compound	space group	method	result	lab value
tavorite lithium manganese hydroxyphosphate	-	r²SCAN+U	E_above_hull 0.0 meV/atom; volumetric mass density 3.33 g cm⁻³	-
FeTiF6	C2	r²SCAN+U	E_above_hull 9 meV/atom; volumetric mass density 3.55 g cm⁻³	-
Ag2MnF5	C2/c	r²SCAN+U	E_above_hull 0.0 meV/atom; volumetric mass density 5.47 g cm⁻³	-
CsCl-type caesium fluoride	-	r²SCAN	E_above_hull 72 meV/atom; cohesive energy per atom 3.56 eV per atom; volumetric mass density 5.25 g cm⁻³	CsF (Fm-3m): cohesive energy 711 kJ/mol, or 3.68 eV per atom (heats of formation), density 4.64 g/cm³ (single crystal)